compound	space group	theory	result
Hg$_{2}$MgZn$_{3}$S$_{6}$	Cm	DFT-PBEsol	cell volume V 520.8 Å³; number of formula units Z 2
HfPdSi	Pnma	PET-MAD-S 1.6 (machine-learned potential)	cell volume V (Z = 4) 192.3 Å³
MoNi$_{4}$	I4/m	DFT-r2SCAN	cell volume V (Z = 2) 113.3 Å³
cesium tungstate	C2/m	DFT-r2SCAN	cell volume V 654.6 Å³; number of atoms in the cell 28; volume per atom 23.38 Å³